{"formula": "Fr2NaLiSe2", "sg": "P-4m2", "case": "on the lattice of Fr2NaLiTe2", "xc": "MVS", "calculated direct band gap [eV]": 2.792}
{"formula": "Mo2FeNi", "sg": "P4/mmm", "xc": "DFT-r2SCAN", "plasma energy ħω_p [eV]": 6.01, "root-mean-square Fermi velocity [×10⁵ m/s]": 5.13, "bulk resistivity × electron mean free path [×10⁻¹⁶ Ω m²]": 7.73, "ħω_p,min [eV]": 5.54, "maximum plasma energy ħω_p [eV]": 6.24, "ρλ product along the best axis [×10⁻¹⁶ Ω m²]": 7.34}
{"formula": "orthorhombic ordered Sr1.5Ca0.5Ge(011) surface", "sg": "Ibam", "case": "Ge-terminated, with Sr beneath", "xc": "DFT-r2SCAN", "occupied surface-state energy referenced to the valence band top [eV]": 0.15, "depth of empty surface states below the conduction band minimum [eV]": 0.28, "half the trace of the surface stress tensor (tensile positive) [N/m]": -0.1}
{"formula": "double perovskite CrSr2SbO6", "sg": "I4/m", "xc": "r2SCAN+U", "E_above_hull [meV per atom]": 0.0, "ρ [g cm⁻³]": 6.03, "spin-orbit-corrected formation energy per atom [eV/atom]": -2.614}